First-principles data

[r2SCAN+rVV10] orthorhombic TiGe2(111) on δ-ZnCl2(100): d_min (film–substrate) = 2.47 angstrom, potential step due to the interface dipole = -1.36 eV
[r2SCAN] B3H12N2Rb (space group P2_1/c): phonon free energy at 50 K = 221 meV/atom, phonon free energy at 100 K = 220 meV/atom, phonon free energy at 200 K = 214 meV/atom, phonon free energy at 298 K = 205 meV/atom, phonon free energy at 600 K = 159 meV/atom, phonon free energy at 1000 K = 62 meV/atom
[r2SCAN+rVV10 shifted to the HSE06 gap] Li2PaSe4Tl2 (space group C2/m): theoretical blueshift of the absorption onset from the bandgap = 0.05 eV, direct-transition absorption onset at α = 10 × 10⁴ cm⁻¹ = 3.88 eV, α_dir(589 nm) = 0.79 per μm, ideal PCE at 0.5 μm absorber thickness (direct transitions only) = 17.0 %
[PBEsol] O8Si3Ti (space group P2/m), +1% biaxial strain in the (001) plane: hole effective mass mh* harmonically averaged over directions = 1.500 m_e, E_strain = 2.483 meV/atom, mean biaxial stress (tension positive) = 4.796 GPa
[r2SCAN] Bi2O9Si3 (space group P6_3/m): ion-clamped dielectric constant (r²SCAN) = 3.39
[r2SCAN] Al4Ca3Pt4 (space group I-43m): magnitude of the Al quadrupole coupling constant = 1.16 MHz, position of the highest-frequency peak in the aluminum NQR spectrum = 0.349 MHz
[r2SCAN] K2ThF6 (space group Immm): energy above the hull (EAH) = 19 meV/atom, E_coh = 5.31 eV/atom, crystal density = 4.45 g/cc, ΔEf with SOC = -3.876 eV/atom [experiment: K2ThF6 (hexagonal, P-62m): density 4910 kg/m³]
[r2SCAN] dicobalt germanide (space group P4/nmm): average volume per atom = 12.3 Å3/atom
[r2SCAN+U] CoNpO6Sr2 (space group P2_1/c): conduction-band effective mass at 11° from [10−1] = 8.6 m_e, electron effective mass along the b axis = 10 m_e, conduction-band effective mass at 25° from [101] = 11 m_e
[HSE06] V2MnIr2Ru (space group I4mm): mean density of states in a window of roughly ±0.4 eV centred on EF = 0.294 states/eV per atom, spin polarisation near the Fermi level = 81.51 %, maximum spin magnetic moment on a single atom = 4.261 μB
[r2SCAN] L21 MnNi2Sn: tin 5p occupation number per atom = 3.3, Sn 5p-band center vs. EF (occupied states) = -4.33 eV
[r2SCAN+D3(BJ)] InSiTe3 (space group C2/m): heat of formation = -0.29 eV/atom
[r2SCAN] orthorhombic LaInO3 (space group Pnma): G = 62.9 GPa, elastic modulus = 167 GPa, Poisson's ratio ν = 0.33, crystal density = 7.12 g/cc, bulk modulus under hydrostatic loading = 158 GPa, AU = 0.08
[r2SCAN] CoCu2S4Si (space group I-42m), at 600 K: third- to second-order force ratio F3/F2 in percent at classical thermal displacements = 27, four-phonon share of heat-carrying phonon scattering in per cent = 23, coherences' conductivity κC as a percentage of total lattice thermal conductivity = 5
[r2SCAN+U] Ca2MnO3 (space group Immm): phonon free energy at 50 K = 53 meV/atom, phonon free energy at 100 K = 51 meV/atom, phonon free energy at 200 K = 42 meV/atom, phonon free energy at 298 K = 24 meV/atom, phonon free energy at 600 K = -71 meV/atom, phonon free energy at 1000 K = -254 meV/atom
[r2SCAN] Ca6GeO8 (space group Fm-3m): crystal density = 3.53 g/cc, decomposition energy (negative if stable) = 71 meV/atom, E_coh = 5.56 eV/atom
[r2SCAN+rVV10] H4O12PbS3 (space group P-1): heat of formation = -1.35 eV/atom
[r2SCAN] CoGeSe (space group P2_1): energy above the hull (EAH) = 56 meV/atom, E_coh = 3.94 eV/atom, crystal density = 7.38 g/cc
[r2SCAN] olivine-type Mg2Se4Si: energy above the hull (EAH) = 0.0 meV/atom, E_coh = 3.69 eV/atom, crystal density = 3.97 g/cc
[r2SCAN] MgIr5Ga4 (space group P4/mmm): L* value = 74, a* value = 2, colour coordinate b* = 2, metric chroma C*ab = 3
[r2SCAN] sodalite-type ClGa3Li4O12Si3: bulk modulus = 59 GPa
[r2SCAN+rVV10] ZnInAlSe4 (space group I-4): bulk modulus = 42 GPa
[r2SCAN] CaGe2LaPd (space group C2/m): distance between nearest germanium atoms = 2.46 angstrom, shortest Pd–Ge distance = 2.54 angstrom, shortest Ca–Pd distance = 3.11 angstrom, shortest La–Ge distance = 3.16 angstrom
[r2SCAN] Nd2Zr2O7 on 4H-SiC (remark: a learned potential made the glass): density of the dielectric = 5.946 g/cc, ion-clamped dielectric constant of the insulator = 4.199
[r2SCAN+rVV10] Ag4HgCl7 (space group P-1): average partial charge on silver by Bader partitioning = 0.69 e, average partial charge on mercury by Bader partitioning = 0.91 e, average partial charge on chlorine by Bader partitioning = -0.52 e
[r2SCAN] NPd2Zr4 (space group Fd-3m): average partial charge on zirconium by Bader partitioning = 1.45 e, average partial charge on palladium by Bader partitioning = -1.94 e, average partial charge on nitrogen by Bader partitioning = -1.91 e